Calculated properties

We ran r2SCAN on Ti10O19 [P-1] and found that its total magnetic moment per formula unit is 0.60 μB.
We ran PBEsol+SOC on Sc4PtCo2Ga intermetallic [R-3m] (remark: another spin order may be lower) and found that its magnetic moment is 1.40 μB/formula unit.